When HfSnSe4 (space group Imma) is calculated with DFT (PBEsol), the cell volume is 632.7 Å³, the number of formula units Z is 4 and the volume per atom is 26.36 Å³.
When ZnMg₂O₃ (space group Cmc2₁) is calculated with DFT-LDA, the cell volume is 278.6 Å³, the number of formula units Z is 4 and the volume per atom is 11.61 Å³.
When V₄NaO₉ (space group Pc) is calculated with r2SCAN+U, the cell volume is 335.4 Å³ and the number of formula units Z is 2.
When SnGe2O6 (space group C222) is calculated with rigid-ion Morse (force field), the cell volume is 345.7 Å³ and the number of atoms in the cell is 18.